First-principles data

compound, symmetry, method, volume of the conventional unit cell (Z = 1) [Å³]
AuCuBi2O2S2, P-4m2, r²SCAN+D3(BJ), 133.6